Computed values

Compound & Space group & Theory & Result \\
\hline
Fe2Co3 & C2/m & r2SCAN & Fe 3d contribution to N(E_F) in states per eV per Fe atom 0.37; Co 3d contribution to N(E_F) in states per eV per Co atom 0.57 \\
Y₅Ga₂Bi & I4/mcm, tetragonal & r2SCAN & Y 4d contribution to N(E_F) in states per eV per Y atom 0.88; Ga 4s contribution to N(E_F) in states per eV per Ga atom 0.024; Ga 4p contribution to N(E_F) in states per eV per Ga atom 0.32; Bi 6s contribution to N(E_F) in states per eV per Bi atom 0.011; Bi 6p contribution to N(E_F) in states per eV per Bi atom 0.069 \\
La₃Ni₃Zn & Cmcm, orthorhombic & r2SCAN & La 5d contribution to N(E_F) in states per eV per La atom 0.89; La 4f contribution to N(E_F) in states per eV per La atom 0.095; Ni 3d contribution to N(E_F) in states per eV per Ni atom 0.41; Zn 3d contribution to N(E_F) in states per eV per Zn atom 0.012 \\
LaNiZn₂Ga & Imm2, orthorhombic & r2SCAN & La 5d contribution to N(E_F) in states per eV per La atom 1.29; La 4f contribution to N(E_F) in states per eV per La atom 0.11; Ni 3d contribution to N(E_F) in states per eV per Ni atom 0.73; Zn 3d contribution to N(E_F) in states per eV per Zn atom 0.017; Ga 4s contribution to N(E_F) in states per eV per Ga atom 0.043; Ga 4p contribution to N(E_F) in states per eV per Ga atom 0.82 \\
Ru₂Pt₃ & R3̄m, rhombohedral & r2SCAN & Ru 4d contribution to N(E_F) in states per eV per Ru atom 0.95; Pt 5d contribution to N(E_F) in states per eV per Pt atom 0.93 \\
Ca₃Y & P6̄m2, hexagonal & r2SCAN & Ca 3d contribution to N(E_F) in states per eV per Ca atom 0.38; Y 4d contribution to N(E_F) in states per eV per Y atom 0.47 \\
Sr5Au2 & C2/c & r2SCAN & Sr 4d contribution to N(E_F) in states per eV per Sr atom 0.79; Au 5d contribution to N(E_F) in states per eV per Au atom 0.036 \\
NiRu₄Ir₇ & P1̄, triclinic & r2SCAN & Ni 3d contribution to N(E_F) in states per eV per Ni atom 1.13; Ru 4d contribution to N(E_F) in states per eV per Ru atom 1.07; Ir 5d contribution to N(E_F) in states per eV per Ir atom 0.78 \\
Sc6Au5Ga & Cmmm & r2SCAN & Sc 3d contribution to N(E_F) in states per eV per Sc atom 0.74; Au 5d contribution to N(E_F) in states per eV per Au atom 0.088; Ga 4s contribution to N(E_F) in states per eV per Ga atom 0.026; Ga 4p contribution to N(E_F) in states per eV per Ga atom 0.33 \\
Sc2MgBi & P4/mmm & r2SCAN & Sc 3d contribution to N(E_F) in states per eV per Sc atom 0.23; Bi 6s contribution to N(E_F) in states per eV per Bi atom 0.002; Bi 6p contribution to N(E_F) in states per eV per Bi atom 0.013 \\
HfNbMn & Imma, orthorhombic & r2SCAN & Hf 5d contribution to N(E_F) in states per eV per Hf atom 0.54; Nb 4d contribution to N(E_F) in states per eV per Nb atom 0.53; Mn 3d contribution to N(E_F) in states per eV per Mn atom 0.54 \\
TcOs & P6̄m2, hexagonal & r2SCAN & Tc 4d contribution to N(E_F) in states per eV per Tc atom 0.73; Os 5d contribution to N(E_F) in states per eV per Os atom 0.52 \\